formula  symmetry  method  remark  minimum phonon frequency (negative if imaginary) [1/cm]  maximum phonon frequency [1/cm]  highest longitudinal-optic mode frequency at the Brillouin zone centre [1/cm]
tetragonal Ca<sub>2</sub>ZnGe<sub>2</sub>O<sub>7</sub>  P-42<sub>1</sub>m  r2SCAN meta-GGA  has imaginary modes  -76  868  868